DFT results

compound  symmetry  case  theory  remark  result
Nb$_{3}$V$_{2}$Mo$_{3}$  Immm, no. 71  -  r2SCAN meta-GGA  -  L* (CIELAB colour) 82; CIELAB a* (+ red, − green) 0.00; b* 4; C* value in CIELAB color space 4
UMn4Al8  I4/mmm  -  r2SCAN meta-GGA  -  number of electrons in occupied 6d states per U atom 3.2; occupied U 6d band center relative to the Fermi level -2.69 eV; number of electrons in occupied 5f states per U atom 2.9; occupied U 5f band center relative to the Fermi level -0.57 eV; number of electrons in occupied 3d states per Mn atom 5.8; occupied Mn 3d band center relative to the Fermi level -2.28 eV
ZrIrBi  F-43m, no. 216  -  r2SCAN meta-GGA  -  one-dimensional r.m.s. amplitude of vibration of zirconium atoms at 0 K 0.034 Å; one-dimensional r.m.s. amplitude of vibration of iridium atoms at 0 K 0.029 Å; one-dimensional r.m.s. amplitude of vibration of bismuth atoms at 0 K 0.028 Å
Ca$_{2}$ZnSi$_{3}$  Imm2, no. 44  -  r2SCAN meta-GGA  -  Fermi-level density of states 0.34 per eV per atom
stannite-type Cu$_{2}$HgGeS$_{4}$  -  copper on the germanium site, optimal growth conditions for forming the defect  r2SCAN with HSE06 band edges  further charges may be stable  ΔE$_{f}$(q = -1) with the Fermi energy at the VBM 1.95 eV; ΔE$_{f}$(q = -2) with the Fermi energy at the VBM 3.03 eV; ΔE$_{f}$(q = -3) with the Fermi energy at the VBM 4.66 eV
Ba$_{3}$SrCl$_{8}$  Pm-3m, no. 221  -  r2SCAN meta-GGA  -  average volume per atom 31.8 Å³/atom
Zn$_{6}$TiO$_{8}$  Fm-3m, no. 225  -  PET-OMat-S (machine-learned potential)  -  average volume per atom 10.8 Å³/atom
RbCdCl$_{3}$  Pnma, no. 62  oxygen-for-chlorine substitution, Wyckoff 4c, x = 0.47, y = 0.25, z = 0.1, in the chemical potential limit that most favors the defect  r2SCAN+rVV10 with HSE06 band edges  -  defect formation energy with E$_{F}$ halfway between the VBM and CBM 1.32 eV